According to PBEsol, with independent particles, padmaite (PdBiSe) (gap: HSE06) has a thickness for OD 3 at 193 nm of 61 nm, a n (film, λ = 193 nm) of 1.51 and a film extinction coefficient at 193 nm of 1.79.